DFT results

LaYNb₂O₈ [C2, #5] by PBE (remark: doubtful) -> average electron effective mass 1.38 m0